Simulation summary

Within r²SCAN, ZnGa5 (space group P4/mmm) is found to have an E_above_hull of 128 meV per atom, a cohesive energy of 2.48 eV per atom, a total density of states (TDOS) at EF of 0.32 per eV per atom, an unrenormalized Sommerfeld coefficient γ0 of 4.50 mJ/(mol K²) and a density of 6.67 g/cm^3.
Mo3Co3C (space group Fd-3m) was studied in r²SCAN, where its E_above_hull equals 60 meV per atom, its cohesive energy equals 5.52 eV per atom, its total density of states (TDOS) at EF equals 0.91 per eV per atom, its unrenormalized Sommerfeld coefficient γ0 equals 14.98 mJ/(mol K²) and its density equals 9.38 g/cm^3.
Y4Ga6Al7 (space group Im-3m, cubic) was studied in r²SCAN, where its E_above_hull equals 30 meV per atom, its cohesive energy equals 3.94 eV per atom, its total density of states (TDOS) at EF equals 0.36 per eV per atom, its unrenormalized Sommerfeld coefficient γ0 equals 14.4 mJ/(mol K²) and its density equals 4.95 g/cm^3.
Within r²SCAN, Sc2MgGa9 (space group P4/mmm, tetragonal) is found to have an E_above_hull of 43 meV per atom, a cohesive energy of 3.28 eV per atom, a total density of states (TDOS) at EF of 0.41 per eV per atom, an unrenormalized Sommerfeld coefficient γ0 of 11.5 mJ/(mol K²) and a density of 5.99 g/cm^3.